First-principles data

We ran DFT-PBEsol on the (101) Ge3NbTi4 surface in I4/mcm, tetragonal (9.0 Å film) and found that its E_surf is 1.98 J/m2.